Calculated properties

Compound; Symmetry; System; Functional; Work function Φ [eV]
CuAl2-type Zr2Ni; -; (100) slab, no spin; DFT-r2SCAN; 3.74
Nb5Cu4Si4; I4/m; (100) surface, ending in half a plane of Si over Nb; DFT-r2SCAN; 4.44